Simulation summary

ScSn (Cmcm) by r2SCAN → wavelength of the reflectance dip 540 nm, dip reflectivity R_dip 40 %
BaScPt2Zn (I-4m2) by r2SCAN → wavelength of the reflectance dip 500 nm, dip reflectivity R_dip 35 %
Sc5Pt4In (P4/mmm) by r2SCAN → wavelength of the reflectance dip 440 nm, dip reflectivity R_dip 28 %
MgSc3Hf2N6 (C2/m) by r2SCAN → wavelength of the reflectance dip 720 nm, dip reflectivity R_dip 3 %
Ba2PtCu (P21/m) by r2SCAN → wavelength of the reflectance dip 470 nm, dip reflectivity R_dip 38 %
Ag6Zn5Al (Cmmm) by r2SCAN → wavelength of the reflectance dip 610 nm, dip reflectivity R_dip 56 %
CaCoZn2Ga (P4/mmm) by r2SCAN → wavelength of the reflectance dip 480 nm, dip reflectivity R_dip 47 %
Y4RhIn (F-43m) by r2SCAN → wavelength of the reflectance dip 660 nm, dip reflectivity R_dip 44 %
Y4NSe2S (P2/m) by r2SCAN → wavelength of the reflectance dip 460 nm, dip reflectivity R_dip 16 %
Ba2Ge3 (Imm2) by r2SCAN → wavelength of the reflectance dip 660 nm, dip reflectivity R_dip 33 %
Ba2Zn3In5 (P-4m2) by r2SCAN → wavelength of the reflectance dip 480 nm, dip reflectivity R_dip 58 %
MgCu4In (F-43m) by r2SCAN → wavelength of the reflectance dip 720 nm, dip reflectivity R_dip 47 %
Cu3ZrTe4 (P-43m) by r2SCAN+rVV10 → wavelength of the reflectance dip 400 nm, dip reflectivity R_dip 37 %
ZrFeCoSn (F-43m) by r2SCAN → wavelength of the reflectance dip 580 nm, dip reflectivity R_dip 42 %
Ba6PtIn2O (Fm-3m) by r2SCAN → wavelength of the reflectance dip 410 nm, dip reflectivity R_dip 26 %
Sr2MgIr4Ge3 (P-4m2) by r2SCAN → wavelength of the reflectance dip 510 nm, dip reflectivity R_dip 49 %
NbS2 (R-3m) by r2SCAN+rVV10 → wavelength of the reflectance dip 420 nm, dip reflectivity R_dip 16 %
SrZnBi2 (I4/mmm) by r2SCAN+rVV10 → wavelength of the reflectance dip 710 nm, dip reflectivity R_dip 33 %
Sr2NiRuIn4 (Amm2) by r2SCAN → wavelength of the reflectance dip 500 nm, dip reflectivity R_dip 43 %
InTaS2 (P63/mmc) by r2SCAN → wavelength of the reflectance dip 460 nm, dip reflectivity R_dip 28 %
Ba2Ca6Pt (Fm-3m) by r2SCAN → wavelength of the reflectance dip 630 nm, dip reflectivity R_dip 57 %
MgGaAl6 (Amm2) by r2SCAN → wavelength of the reflectance dip 740 nm, dip reflectivity R_dip 82 %
CuBe2 (Fd-3m) by r2SCAN → wavelength of the reflectance dip 490 nm, dip reflectivity R_dip 40 %
ScZr4P5 (I4/mmm) by r2SCAN → wavelength of the reflectance dip 610 nm, dip reflectivity R_dip 34 %